crystal & symmetry & system & theory & energy relative to the unstrained cell [meV/atom] & mean in-plane stress, positive in tension [GPa] \\
\hline
tetragonal Cu$_{3}$AsS$_{4}$ & I-42m & +1.2% biaxial strain in the (100) plane & PET-OMAD-S (machine-learned potential) & 1.262 & 0.941 \\